DFT results

| crystal | space group | system | method | calculated band gap Eg [eV] | lab value |
|---|---|---|---|---|---|
| tetragonal Fe3O4 (triiron tetraoxide) | #76 | - | r²SCAN+U | 1.06 | - |
| orthorhombic GaLiFr2As2 | #72 | - | r²SCAN+rVV10 | 1.31 | - |
| SrCuTeF | P4/nmm | - | HSE06 | 2.54 | - |
| rhombohedral BiLuBa2O6 | #148 | - | GW (G0W0@r²SCAN) | 3.61 | - |
| monoclinic BiSc3AsO | #11 | - | r2SCAN | 0.00 | - |
| orthopyroxene zinc metasilicate | - | - | HSE06 | 5.54 | - |
| gamma-TeO2 | P212121 | +2% uniaxial strain along [001] | mBJ | 4.04 | unstrained TeO2 (amorphous): optical gap 3.44 eV |
| rhombohedral BiScS3 | #161 | +1.6% uniaxial strain along [1-100] | r2SCAN | 1.91 | - |